NaZn13-type BaCu13 | r2SCAN meta-GGA | bulk elastic modulus: 111 GPa
Ag2InGaSe4 (space group I-4, #82) | HSE06+SOC | S (undoped, τ ∝ 1/DOS, 600 K): -964 μV/K | S (undoped, τ ∝ 1/DOS, 900 K): -637 μV/K
K2Pd3S4 (space group Fddd, #70) | r2SCAN meta-GGA | mean vibrational wavenumber of the K sublattice: 83 cm-1 | mean vibrational wavenumber of the Pd sublattice: 148 cm-1 | mean vibrational wavenumber of the S sublattice: 249 cm-1
TaW3Mo4Ru4Pt4 (space group Immm, #71) | r2SCAN meta-GGA | maximum distance from W to its first-shell neighbors: 2.774 Å
Cu2Mn3O8 (space group C2/m) | r2SCAN+U | elastic modulus c46: -19.7 GPa
cubic double perovskite Sr2ZnMoO6 | r2SCAN meta-GGA | electron effective mass: 1.80 mₑ
Rb4CeDy3S8 (space group R-3m, #166) | r2SCAN+rVV10 | VBM offset between the two spin channels: 1.99 eV | opposite-spin CBM relative to the overall CBM: 0.04 eV
Be3Zn3TeSe5 (space group Cm, #8) | r2SCAN+D3(BJ)-ATM+SOC | heat of formation: -0.75 eV atom⁻¹
TaWMo2C4 (space group P3m1, #156), (11-20) surface plane, 4.4 Å film | HSE06 hybrid DFT | calculated E_g: 0.00 eV
Dy on AlGaN2(10-10) | r2SCAN with HSE06 band edges (remark: this method failed its lab check; 4f levels left out) | n-type Schottky barrier height: 1.81 eV | p-type Schottky barrier height: 2.38 eV
Li2CaSnBr6 (space group R3, #146) | r2SCAN meta-GGA | r²SCAN bandgap excluding SOC: 3.55 eV
Cd2TeSe (space group P-4m2, #115), point defect Se(Cd), in the growth that favours it most | r2SCAN+rVV10 with HSE06 band edges (remark: further charges may be stable) | formation energy (charge +2, Fermi level at VBM): 1.71 eV | formation energy (charge +1, Fermi level at VBM): 1.65 eV | formation energy (charge 0, Fermi level at VBM): 1.82 eV
Na2AlGaSe4 (space group I-42m, #121) | TM (remark: doubtful) | electron effective mass: 0.42 mₑ
Na2Cu2B12O21 (space group C2/c, #15) | r2SCAN meta-GGA | net spin moment: 0.00 Bohr magnetons per atom
BaMgPF (space group P4/nmm, #129), p-type transport | r2SCAN+SOC | thermoelectric power (TEP) at 300 K with doping of 1e+18 per cubic centimetre: 642 μV/K | thermoelectric power (TEP) at 300 K with doping of 1e+19 per cubic centimetre: 444 μV/K | thermoelectric power (TEP) at 300 K with doping of 1e+20 per cubic centimetre: 253 μV/K | thermoelectric power (TEP) at 300 K with doping of 1e+21 per cubic centimetre: 84 μV/K
In5NP4 (space group R3m, #160), +3% uniaxial strain along [0001], other dimensions held | DFT (PBEsol) (remark: without LO-TO splitting) | ω_max(Γ): 470 cm-1